Calculated properties

We ran r2SCAN+rVV10 on Nb2Mo3O14 (space group Cm) and found that its volume of the unit cell (Z = 2) is 502.7 Å³.

We ran r2SCAN+rVV10 on ScTa2S6 (space group C2/m) and found that its cell volume is 371.2 Å³ and its number of atoms in the cell is 18.

We ran PBEsol on Rb2CdSeSO6 (space group R3m) and found that its unit cell volume (hexagonal axes, Z = 3) is 542.8 Å³.

When hexagonal WSi2 is calculated with PBE, the volume of the conventional unit cell is 122.9 Å³ and the number of formula units Z is 3.

When Fe (space group I4/mmm) is calculated with LDA (remark: doubtful), the volume of the conventional unit cell is 19.24 Å³ and the number of atoms in the cell is 2.

When B2Al3N4P (space group I-4m2) is calculated with r2SCAN, the unit cell volume is 195.5 Å³, the number of atoms in the cell is 20 and the volume per atom is 9.777 Å³.

We ran SevenNet-l3i5 (machine-learned potential) on BaBiO2Br (space group I4mm) and found that its unit-cell volume is 240.1 Å³ and its number of atoms in the cell is 10.

When Cs2SnSe3 (space group C2/m) is calculated with r2SCAN, the volume of the conventional unit cell (Z = 4) is 988.8 Å³.

When Tl2BaF4 (space group I4/mmm) is calculated with r2SCAN+rVV10, the unit cell volume is 285.9 Å³ and the number of atoms in the cell is 14.

When GaAlP2 (space group R3m) is calculated with PBEsol, the cell volume V (hexagonal axes) is 243.5 Å³ and the number of formula units Z is 3.

We ran vdW-DF-cx on Na2In2SiS6 (space group Cc) and found that its cell volume V is 1091 Å³, its number of formula units Z is 4 and its volume per atom is 24.79 Å³.

When CeIrIn (space group P-62m) is calculated with r2SCAN, the unit-cell volume (Z = 3) is 196.7 Å³.

When Ca2LaMg2Si2O8(AsO4) (space group I4_1/acd) is calculated with r2SCAN, the cell volume V (Z = 8) is 1867 Å³.

We ran r2SCAN on LuYOsMg (space group F-43m) and found that its unit cell volume is 340.6 Å³, its number of formula units Z is 4 and its volume per atom is 21.29 Å³.

We ran PBEsol on SrCaAg2O4 (space group P-1) and found that its cell volume is 113.1 Å³ and its number of atoms in the cell is 8.

We ran PET-OMAD-S (machine-learned potential) on Pt6GeSi2 (space group Fmmm) and found that its unit cell volume (Z = 4) is 562.9 Å³.

We ran PET-OMAD-S (machine-learned potential) on Y2AgSe (space group Cmcm) and found that its unit cell volume (Z = 4) is 378.4 Å³.

When Ta4FeCu3 (space group Pmmm) is calculated with PBEsol, the unit cell volume (8 atoms) is 115.8 Å³.

When BaSrTa2O7 (space group Immm) is calculated with r2SCAN, the unit cell volume is 635.4 Å³ and the number of atoms in the cell is 44.

We ran r2SCAN on Sn3Zn3SeTe5 (space group P2/m) and found that its conventional cell volume (Z = 1) is 322.7 Å³.

We ran r2SCAN+rVV10 on RuPtAs (space group Fm-3m) and found that its conventional cell volume is 1516 Å³ and its number of formula units Z is 32.

We ran revTPSS on GaAlN2 (space group P4/nmm) and found that its cell volume is 71.38 Å³ and its number of atoms in the cell is 8.

We ran PET-OMAD-S (machine-learned potential) on In5As3Sb2 (space group I-4m2) and found that its volume of the unit cell is 614.1 Å³ and its number of formula units Z is 2.

We ran r2SCAN on Ag2CrO2 (space group P-3m1) and found that its cell volume V is 65.15 Å³ and its number of atoms in the cell is 5.

We ran r2SCAN+SOC on Ga5N2P2As (space group R3m) and found that its unit cell volume (hexagonal axes) is 510.2 Å³ and its number of atoms in the cell is 30.

When ScInZr2C4 (space group Cmmm) is calculated with HISS, the volume of the unit cell (16 atoms) is 207.7 Å³.

We ran r2SCAN+U on Sr2FeAlO5 (space group Ima2) and found that its unit cell volume is 472.3 Å³ and its number of formula units Z is 4.

We ran r2SCAN+U+rVV10 on Mn(HF2)2 (space group Fddd) and found that its cell volume is 511.8 Å³ and its number of formula units Z is 8.

When 4H-SnS2 is calculated with r2SCAN+rVV10, the unit cell volume is 138.2 Å³, the number of formula units Z is 2 and the volume per atom is 23.03 Å³.

When A-type Sc2O3 is calculated with rigid-ion Morse (force field), the unit cell volume (5 atoms) is 58.74 Å³ and the volume per atom is 11.75 Å³.

We ran r2SCAN on ThRuGe2 (space group Cmcm) and found that its unit cell volume is 317.9 Å³, its number of atoms in the cell is 16 and its volume per atom is 19.87 Å³.

When Fe3SO6 (space group R3) is calculated with r2SCAN, the cell volume (hexagonal axes) is 358.2 Å³ and the number of formula units Z is 3.